First-principles data

Crystal, Symmetry, Theory, net magnetization [μB/atom]
Ca3Ni2Al7, R-3m, DFT (PBE), 0.0